First-principles data

| formula | symmetry | case | functional | result |
|---|---|---|---|---|
| VNbCSn | P-3m1, no. 164 | - | PBEsol+DMFT | largest lasting magnetic moment of any d shell in the paramagnetic regime 0.188 μB; largest instantaneous d-electron local moment 1.819 μB; mass enhancement factor 1.180 |
| Al3P2As | Imm2 | -1.6% biaxial strain in the (001) plane | r2SCAN | longest Al–X distance (X = first-shell neighbor) 2.438 Å; ε$_{zz}$ (z normal to the (001) plane) 1.525 % |
| Y$_4$BCl$_6$ | Pbam, no. 55 | - | r2SCAN+rVV10 | 4d-projected electron count per Y site in the occupied bands 1.7; DOS-weighted average of E − E$_F$ over occupied Y 4d states -3.53 eV; 2p-projected electron count per B site in the occupied bands 2.7; DOS-weighted average of E − E$_F$ over occupied B 2p states -1.47 eV; 3p-projected electron count per Cl site in the occupied bands 5.4; DOS-weighted average of E − E$_F$ over occupied Cl 3p states -5.85 eV |
| InFeNaF$_6$ | P4$_2$nm, no. 102 | - | r2SCAN+U | m$_e$* 0.58 m_0 |
| NbVNi4 | C2/m | - | r2SCAN | ω$_p$ 4.08 eV; RMS Fermi velocity 3.37 ×10⁵ m/s; resistivity–mean free path product (ρλ) 10.5 ×10⁻¹⁶ Ω m²; min. plasma freq. 2.99 eV; ω$_p$,max 5.03 eV; product of resistivity and electron mean free path along the most favourable axis 6.77 ×10⁻¹⁶ Ω m² |
| Ca$_2$SrO$_3$ | P-3m1, no. 164 | - | r2SCAN+rVV10 | m$_h$* (harmonic average over directions) 0.877 m_0 |
| Ni$_2$La$_2$GeSi | P4mm, no. 99 | zinc atom occupying a silicon lattice site, 1 in 4 | r2SCAN | D(E) averaged from about 0.4 eV below to about 0.4 eV above E$_F$ 0.707 states/eV per atom |
| Zn$_8$Ni$_4$Sr | I4/mmm, no. 139 | - | r2SCAN | volume per atom 14.2 Å³/atom |
| Cs$_4$RbF$_5$ | C2/m, no. 12 | - | PET-MAD-S 1.6 (machine-learned potential) | bulk modulus 24 GPa |
| Tl4YNp3Se8 | R-3m | - | r2SCAN+rVV10 | distance to the convex hull 1 meV atom⁻¹; energy of cohesion 4.56 eV/atom; density 7.86 g cm⁻³; formation energy E$_f$ calculated with spin–orbit coupling (SOC) -1.352 eV/atom |
| Tutton salt Tl$_2$Cu(SO$_4$)$_2$·6H$_2$O | - | - | r2SCAN+U | shortest H–O distance 0.98 Å; shortest S–O distance 1.48 Å; shortest Cu–O distance 1.95 Å; shortest Tl–O distance 2.85 Å |
| SnCa$_2$SbN | P4/mmm, no. 123 | - | HSE06 | calculated band-gap energy (incl. SOC) 0.00 eV |
| PbSnBe$_2$As$_4$ | I-4, no. 82 | at 1 GPa | HSE06 | volume per atom 22.2 Å³/atom |
| IrRuCr$_4$ | F-43m, no. 216 | - | r2SCAN | bulk modulus 300 GPa |
| CdNH$_3$F$_2$ | R3m, no. 160 | - | r2SCAN+D4 | net spin moment 0.00 μB per atom |
| IrNi$_3$Cr | P2$_1$/m, no. 11 | - | r2SCAN | 3d-projected local density of states at the Fermi level per eV per chromium atom 0.77; 3d-projected local density of states at the Fermi level per eV per nickel atom 1.13; 5d-projected local density of states at the Fermi level per eV per iridium atom 1.03 |